Calculated properties

When Ca4AsNSe [#107] is calculated with r²SCAN, the field gradient Vzz (As) is -4.65 ×10²¹ V/m², the field gradient's asymmetry (As) is 0.00, the quadrupole coupling size (As) is 34.9 MHz, the highest NQR line (As) is 17.5 MHz, the field gradient Vzz (N) is 2.03 ×10²¹ V/m² and the field gradient's asymmetry (N) is 0.00.
When CuPd6Ti5 [#71] is calculated with r²SCAN, the field gradient Vzz (Cu) is -1.50 ×10²¹ V/m², the field gradient's asymmetry (Cu) is 0.46, the quadrupole coupling size (Cu) is 7.98 MHz and the highest NQR line (Cu) is 4.13 MHz.
We ran r²SCAN on Pd7HfAs2 [#139] and found that its field gradient Vzz (Hf) is -1.85 ×10²¹ V/m², its field gradient's asymmetry (Hf) is 0.00, its quadrupole coupling size (Hf) is 151 MHz, its highest NQR line (Hf) is 32.3 MHz, its field gradient Vzz (As) is 3.22 ×10²¹ V/m² and its field gradient's asymmetry (As) is 0.00.
We ran r2SCAN+rVV10 on Ag2PTeSe4 [#1] and found that its field gradient Vzz (P) is -8.38 ×10²¹ V/m², its field gradient's asymmetry (P) is 0.35, its field gradient Vzz (Te) is -52.5 ×10²¹ V/m² and its field gradient's asymmetry (Te) is 0.33.
When BaSrGa2Si2 [P-3m1] is calculated with r²SCAN, the field gradient Vzz (Si) is -1.46 ×10²¹ V/m² and the field gradient's asymmetry (Si) is 0.00.
When ordered TiGe0.25Si0.75 [#11] is calculated with r²SCAN, the field gradient Vzz (Ge) is -4.18 ×10²¹ V/m², the field gradient's asymmetry (Ge) is 0.65, the quadrupole coupling size (Ge) is 19.8 MHz and the highest NQR line (Ge) is 3.19 MHz.
We ran r²SCAN on CuPd3Sr2Si2 [#156] and found that its field gradient Vzz (Cu) is 7.12 ×10²¹ V/m², its field gradient's asymmetry (Cu) is 0.00, its quadrupole coupling size (Cu) is 37.9 MHz and its highest NQR line (Cu) is 18.9 MHz.
When NbYbF7 [#11] is calculated with r²SCAN, the field gradient Vzz (Nb) is 4.12 ×10²¹ V/m², the field gradient's asymmetry (Nb) is 0.16, the quadrupole coupling size (Nb) is 31.9 MHz and the highest NQR line (Nb) is 5.31 MHz.
When Ti2FeCoIr2In2 [P-4m2] is calculated with r²SCAN, the field gradient Vzz (Ti) is -0.49 ×10²¹ V/m², the field gradient's asymmetry (Ti) is 0.91, the quadrupole coupling size (Ti) is 2.92 MHz, the highest NQR line (Ti) is 0.570 MHz and the field gradient's asymmetry (Fe) is 0.48.
We ran r2SCAN+U on PuMnRa2O6 [#225] and found that its field gradient Vzz (O) is 7.63 ×10²¹ V/m², its field gradient's asymmetry (O) is 0.00, its quadrupole coupling size (O) is 4.72 MHz and its highest NQR line (O) is 1.42 MHz.
We ran r²SCAN on RuV2C [#166] and found that its field gradient Vzz (V) is -0.37 ×10²¹ V/m², its field gradient's asymmetry (V) is 0.00, its quadrupole coupling size (V) is 0.460 MHz, its highest NQR line (V) is 0.099 MHz, its field gradient Vzz (Ru) is -3.62 ×10²¹ V/m² and its field gradient's asymmetry (Ru) is 0.00.
We ran r²SCAN on In2ZnTi5 [#139] and found that its field gradient Vzz (Zn) is -0.27 ×10²¹ V/m², its field gradient's asymmetry (Zn) is 0.00, its quadrupole coupling size (Zn) is 0.809 MHz, its highest NQR line (Zn) is 0.243 MHz, its field gradient Vzz (In) is -12.4 ×10²¹ V/m² and its field gradient's asymmetry (In) is 0.00.
When Bi4Mg2Sr3 [#12] is calculated with r2SCAN+rVV10, the field gradient Vzz (Mg) is 0.26 ×10²¹ V/m², the field gradient's asymmetry (Mg) is 0.60, the quadrupole coupling size (Mg) is 1.23 MHz and the highest NQR line (Mg) is 0.348 MHz.
We ran r²SCAN on TiCs2F6 [#164] and found that its field gradient Vzz (Cs) is 1.86 ×10²¹ V/m², its field gradient's asymmetry (Cs) is 0.00, its quadrupole coupling size (Cs) is 0.155 MHz, its highest NQR line (Cs) is 0.033 MHz, its field gradient Vzz (Ti) is 1.15 ×10²¹ V/m² and its field gradient's asymmetry (Ti) is 0.00.
We ran r²SCAN on Sc2Pt9Ga [P4/mmm] and found that its field gradient Vzz (Sc) is -0.01 ×10²¹ V/m², its field gradient Vzz (Ga) is -0.08 ×10²¹ V/m², its field gradient's asymmetry (Ga) is 0.00, its quadrupole coupling size (Ga) is 0.319 MHz and its highest NQR line (Ga) is 0.160 MHz.
When FeCo3Cs2F12 [#166] is calculated with r2SCAN+U, the field gradient Vzz (Cs) is -0.17 ×10²¹ V/m², the field gradient's asymmetry (Cs) is 0.00, the quadrupole coupling size (Cs) is 0.014 MHz, the highest NQR line (Cs) is 0.003 MHz, the field gradient Vzz (Co) is -11.1 ×10²¹ V/m² and the field gradient's asymmetry (Co) is 0.75.